First-principles data

SrNiPtGa2 (P4/nmm) by DFT (r2SCAN) → Ni 3d orbital occupancy per atom 8.9, Ni 3d-band center vs. EF (occupied states) -1.72 eV, Pt 5d orbital occupancy per atom 9.1, Pt 5d-band center vs. EF (occupied states) -3.54 eV, Ga 4s orbital occupancy per atom 1.3, Ga 4s-band center vs. EF (occupied states) -6.61 eV
RbEuMnO3 (Cmcm) by r2SCAN+U → Rb 4p orbital occupancy per atom 5.9, band center ε_4p − E_VBM of occupied Rb states -11.55 eV, Eu 5d orbital occupancy per atom 1.2, band center ε_5d − E_VBM of occupied Eu states -3.59 eV, Eu 4f orbital occupancy per atom 6.4, band center ε_4f − E_VBM of occupied Eu states -1.02 eV
HfTi6In5 (Immm) by DFT (r2SCAN) → Hf 5d orbital occupancy per atom 3.2, Hf 5d-band center vs. EF (occupied states) -1.60 eV, Ti 3d orbital occupancy per atom 2.9, Ti 3d-band center vs. EF (occupied states) -1.35 eV, In 5s orbital occupancy per atom 1.1, In 5s-band center vs. EF (occupied states) -6.29 eV
MgCoNiSn (F-43m) by DFT (r2SCAN) → Co 3d orbital occupancy per atom 8.0, Co 3d-band center vs. EF (occupied states) -2.02 eV, Ni 3d orbital occupancy per atom 9.0, Ni 3d-band center vs. EF (occupied states) -1.94 eV, Sn 5s orbital occupancy per atom 1.5, Sn 5s-band center vs. EF (occupied states) -8.58 eV
Cd(BF4)I (C2/m) by r2SCAN+rVV10 → Cd 4d orbital occupancy per atom 10, band center ε_4d − E_VBM of occupied Cd states -7.44 eV, B 2p orbital occupancy per atom 0.8, band center ε_2p − E_VBM of occupied B states -6.99 eV, I 5p orbital occupancy per atom 5.4, band center ε_5p − E_VBM of occupied I states -0.98 eV
Ti4Ta2WMo2 (P-1) by DFT (r2SCAN) → Ti 3d orbital occupancy per atom 2.8, Ti 3d-band center vs. EF (occupied states) -1.42 eV, Ta 5d orbital occupancy per atom 4.0, Ta 5d-band center vs. EF (occupied states) -1.99 eV, W 5d orbital occupancy per atom 5.1, W 5d-band center vs. EF (occupied states) -1.89 eV
Sc3Pd2Al (P4/mmm) by DFT (r2SCAN) → Sc 3d orbital occupancy per atom 1.8, Sc 3d-band center vs. EF (occupied states) -2.20 eV, Pd 4d orbital occupancy per atom 9.3, Pd 4d-band center vs. EF (occupied states) -3.70 eV, Al 3p orbital occupancy per atom 2.5, Al 3p-band center vs. EF (occupied states) -2.48 eV
C8H14CuN4O8 (P21/c) by r2SCAN+rVV10 → Cu 3d orbital occupancy per atom 9.2, band center ε_3d − E_VBM of occupied Cu states -2.00 eV, C 2p orbital occupancy per atom 2.6, band center ε_2p − E_VBM of occupied C states -5.45 eV, O 2p orbital occupancy per atom 4.9, band center ε_2p − E_VBM of occupied O states -3.93 eV
C3H4BrN3O3Pb (Pna21) by r2SCAN+rVV10 → Pb 6s orbital occupancy per atom 1.9, band center ε_6s − E_VBM of occupied Pb states -5.44 eV, Pb 6p orbital occupancy per atom 1.0, band center ε_6p − E_VBM of occupied Pb states -2.99 eV, C 2p orbital occupancy per atom 2.1, band center ε_2p − E_VBM of occupied C states -5.98 eV
Mg8Zn2In (Immm) by DFT (r2SCAN) → Zn 3d orbital occupancy per atom 10, Zn 3d-band center vs. EF (occupied states) -7.55 eV, In 5s orbital occupancy per atom 1.7, In 5s-band center vs. EF (occupied states) -5.92 eV, In 5p orbital occupancy per atom 3.9, In 5p-band center vs. EF (occupied states) -2.66 eV
Sr3ZnGe2O8 (P-3m1) by DFT (r2SCAN) → O 2p orbital occupancy per atom 5.2, band center ε_2p − E_VBM of occupied O states -1.73 eV
Li4WO5 (P-1) by DFT (r2SCAN) → W 5d orbital occupancy per atom 3.1, band center ε_5d − E_VBM of occupied W states -4.15 eV, O 2p orbital occupancy per atom 5.1, band center ε_2p − E_VBM of occupied O states -2.02 eV
Ni3Co3Te2O16 (Cm) by r2SCAN+U → Ni 3d orbital occupancy per atom 8.0, Ni 3d-band center vs. EF (occupied states) -3.91 eV, Co 3d orbital occupancy per atom 7.1, Co 3d-band center vs. EF (occupied states) -2.55 eV, Te 5s orbital occupancy per atom 0.7, Te 5s-band center vs. EF (occupied states) -10.52 eV
C18H20B2F6MnN12Sb (P-1) by r2SCAN+rVV10 → H 1s orbital occupancy per atom 0.7, band center ε_1s − E_VBM of occupied H states -7.23 eV, F 2p orbital occupancy per atom 5.6, band center ε_2p − E_VBM of occupied F states -5.39 eV
TiMo3As4 (Pm) by DFT (r2SCAN) → Ti 3d orbital occupancy per atom 2.9, Ti 3d-band center vs. EF (occupied states) -2.30 eV, Mo 4d orbital occupancy per atom 5.4, Mo 4d-band center vs. EF (occupied states) -2.87 eV, As 4s orbital occupancy per atom 1.5, As 4s-band center vs. EF (occupied states) -11.92 eV
LaCu3S3 (R-3) by DFT (r2SCAN) → La 5d orbital occupancy per atom 2.0, La 4f orbital occupancy per atom 0.3, band center ε_4f − E_VBM of occupied La states -1.88 eV, Cu 3d orbital occupancy per atom 9.7, band center ε_3d − E_VBM of occupied Cu states -2.17 eV, S 3p orbital occupancy per atom 4.8
La3AgIn12 (P4/mmm) by DFT (r2SCAN) → La 5d orbital occupancy per atom 2.5, La 5d-band center vs. EF (occupied states) -2.08 eV, La 4f orbital occupancy per atom 0.1, La 4f-band center vs. EF (occupied states) -1.14 eV, Ag 4d orbital occupancy per atom 9.8, Ag 4d-band center vs. EF (occupied states) -5.05 eV
Cs2NaZrOF5 (I4mm) by DFT (r2SCAN) → F 2p orbital occupancy per atom 5.7, band center ε_2p − E_VBM of occupied F states -2.99 eV
Sr2GaSn3 (Cm) by DFT (r2SCAN) → Sn 5p orbital occupancy per atom 3.1, Sn 5p-band center vs. EF (occupied states) -2.20 eV
Ca3MgIn12 (P4/mmm) by DFT (r2SCAN) → In 5s orbital occupancy per atom 1.3, In 5s-band center vs. EF (occupied states) -5.04 eV, In 5p orbital occupancy per atom 2.1, In 5p-band center vs. EF (occupied states) -2.90 eV
CaGeSi (R-3m) by DFT (r2SCAN) → Ge 4s orbital occupancy per atom 1.5, Ge 4s-band center vs. EF (occupied states) -9.16 eV, Ge 4p orbital occupancy per atom 3.2, Ge 4p-band center vs. EF (occupied states) -3.47 eV, Si 3p orbital occupancy per atom 3.1, Si 3p-band center vs. EF (occupied states) -3.33 eV
Cr2VTe4 (C2/m) by DFT (r2SCAN) → Cr 3d orbital occupancy per atom 4.8, Cr 3d-band center vs. EF (occupied states) -2.40 eV, V 3d orbital occupancy per atom 3.9, V 3d-band center vs. EF (occupied states) -1.49 eV, Te 5s orbital occupancy per atom 1.8, Te 5s-band center vs. EF (occupied states) -11.54 eV
Au2HfGa (I4/mmm) by DFT (r2SCAN) → Ga 4p orbital occupancy per atom 2.6, Ga 4p-band center vs. EF (occupied states) -3.82 eV
BaZn3 (Pmmn) by DFT (r2SCAN) → Ba 5p orbital occupancy per atom 6.0, Ba 5p-band center vs. EF (occupied states) -14.11 eV, Zn 3d orbital occupancy per atom 10, Zn 3d-band center vs. EF (occupied states) -7.47 eV